formula, space group, method, remark, result
rhombohedral TiSn3S7Se, R3m, r2SCAN, -, "volume of the conventional unit cell (hexagonal axes, 36 atoms) 841.1 Å³"
monoclinic CsCuPTeSe2, P21/c, r2SCAN, -, cell volume 766.6 Å³; number of formula units Z 4
orthorhombic Ca2Ni, Pnma, r2SCAN, -, cell volume V (12 atoms) 348.1 Å³
monoclinic Li5TlO4, P2/m, WC, -, unit cell volume (10 atoms) 98.73 Å³
monoclinic PdSeO3, P21/m, r2SCAN+rVV10, -, cell volume (10 atoms) 150.1 Å³
monoclinic Fe3Co2Pd, P2/m, r2SCAN, doubtful: it relaxed to a cell whose proportions differ from the given one's by over 8%, unit cell volume 73.98 Å³; number of atoms in the cell 6; volume per atom 12.33 Å³
cubic Ni3B7O13Cl boracite, -, r2SCAN+U, -, unit cell volume 1722 Å³; number of formula units Z 8
hexagonal TaS, P63/mmc, MACE-MPA-0 (machine-learned potential), -, volume of the unit cell 61.92 Å³; number of atoms in the cell 4; volume per atom 15.48 Å³
rhombohedral Na2Li2TeSe, R3m, SevenNet-0 (machine-learned potential), -, cell volume (hexagonal axes) 460.0 Å³; number of formula units Z 3
rhombohedral CrPb3SeTe3, R3m, r2SCAN+rVV10, -, "conventional cell volume (hexagonal axes, Z = 3) 716.1 Å³"
monoclinic Nd6O8(O2), C2/m, r2SCAN, -, unit-cell volume (Z = 2) 490.6 Å³; volume per atom 15.33 Å³
hexagonal Sr4V2O9, P63/m, PBE+U, -, conventional cell volume (Z = 2) 449.1 Å³
Sc3SbGa4O12, P2, PBEsol, -, unit cell volume 238.7 Å³; number of formula units Z 1
hexagonal BaAg2, P6/mmm, SevenNet-0 (machine-learned potential), -, conventional cell volume 92.95 Å³; number of atoms in the cell 3
trigonal MnCo4Pd, P3m1, MACE-MPA-0 (machine-learned potential), -, volume of the unit cell (6 atoms) 72.66 Å³; volume per atom 12.11 Å³
monoclinic Fe2BSb, P21, PBE, -, unit cell volume 111.6 Å³; number of formula units Z 2